DFT results

AM05 run on Ru2AgCu3 intermetallic [Amm2, no. 38], uniaxial [001] strain of +3% finished: volume per atom = 13.3 A^3/atom
r2SCAN meta-GGA run on Pd3InSn [Cmcm] finished: volume per atom = 17.2 A^3/atom
MACE-MPA-0 (machine-learned potential) run on Sc5Co4Pd [P4/mmm], -3% biaxial strain in the (001) plane finished: volume per atom = 15.3 A^3/atom
rVV10 run on HfTaSeTe3 [P1, no. 1] finished: volume per atom = 28.4 A^3/atom